Q: What does MACE-MPA-0 (machine-learned potential) give for ZrCr5Ga2 [P-4m2]?
A: The cell volume is 109.6 Å³ and the number of formula units Z is 1.

Q: What does PBE give for Cu2Se2Tl [I4/mmm, tetragonal]?
A: The cell volume is 219.8 Å³ and the number of formula units Z is 2.

Task: estimate the PBEsol result for AlBiF6 [R-3, rhombohedral].
Answer: cell volume (hexagonal axes, 24 atoms) 343.3 Å³

Task: estimate the PET-OMAD-S (machine-learned potential) result for AlAsIn4Sb4 [R3m, rhombohedral].
Answer: cell volume (hexagonal axes) 963.5 Å³ and number of formula units Z 3

Q: What does PBE give for BaPtGe3 [I4mm]?
A: The cell volume (10 atoms) is 221.5 Å³ and the volume per atom is 22.15 Å³.

Task: estimate the HSE06 result for CoZr3 [Cmcm, orthorhombic].
Answer: cell volume 316.7 Å³ and number of atoms in the cell 16

Task: estimate the LDA result for wurtzite aluminium arsenide.
Answer: cell volume (Z = 2) 89.51 Å³ and volume per atom 22.38 Å³

Q: What does r2SCAN+rVV10 give for ErN2Tm [R-3m, rhombohedral]?
A: The cell volume (hexagonal axes) is 165.1 Å³ and the number of atoms in the cell is 12.

Task: estimate the MACE-MPA-0 (machine-learned potential) result for Mn2OsSi [Pmmm, orthorhombic].
Answer: cell volume 48.47 Å³, number of formula units Z 1 and volume per atom 12.12 Å³

Q: What does r²SCAN give for strontium yttrium tantalate [P21/c, monoclinic]?
A: The cell volume (20 atoms) is 281.8 Å³.

Q: What does rigid-ion Morse (force field) give for MgO3Zn2 [P-3m1, trigonal]?
A: The cell volume (6 atoms) is 55.26 Å³ and the volume per atom is 9.210 Å³.

Task: estimate the PET-OMAD-S+D3(BJ) (machine-learned potential) result for alpha-gallium orthophosphate [P3121, trigonal].
Answer: cell volume 224.5 Å³ and number of atoms in the cell 18

Task: estimate the LDA result for MgS2Zn [I41/amd, tetragonal].
Answer: cell volume 262.0 Å³ and number of atoms in the cell 16

Q: What does rev-vdW-DF2 give for W [Im-3m]?
A: The cell volume is 31.63 Å³ and the number of atoms in the cell is 2.

Task: estimate the LDA result for GeSc2Se2Te2 [I-4m2].
Answer: cell volume (14 atoms) 344.0 Å³

Task: estimate the PET-OMat-S (machine-learned potential) result for As2Bi4GaIn5 [C2, monoclinic].
Answer: cell volume 846.7 Å³ and number of formula units Z 2

Q: What does r2SCAN+rVV10 give for Al2Ga3LiSe6Te2 [C2, monoclinic]?
A: The cell volume is 718.8 Å³, the number of atoms in the cell is 28 and the volume per atom is 25.67 Å³.

Task: estimate the r²SCAN result for Pt2Ta3 [I4/mmm, tetragonal].
Answer: cell volume 170.0 Å³ and number of formula units Z 2

Q: What does r²SCAN give for erbium oxide fluoride [R-3m, rhombohedral]?
A: The cell volume (hexagonal axes, Z = 6) is 226.8 Å³.

Q: What does r2SCAN+U give for Ge7V3O20 [Cmmm]?
A: The cell volume (Z = 2) is 567.6 Å³ and the volume per atom is 9.460 Å³.

Q: What does PBEsol give for BaBi2O6Zr [R-3, rhombohedral]?
A: The cell volume (hexagonal axes, Z = 3) is 515.6 Å³ and the volume per atom is 17.19 Å³.

Task: estimate the GFN1-xTB (tight binding) result for As5B4Sc [I-4, tetragonal].
Answer: cell volume (Z = 2) 269.9 Å³ and volume per atom 13.49 Å³

Q: What does PET-MAD-S 1.6 (machine-learned potential) give for potassium aluminum tetrafluoride [P4/mbm, tetragonal]?
A: The cell volume (Z = 2) is 155.7 Å³.

Task: estimate the MS2 result for CaCu2In [P4/mmm, tetragonal].
Answer: cell volume 75.10 Å³, number of formula units Z 1 and volume per atom 18.77 Å³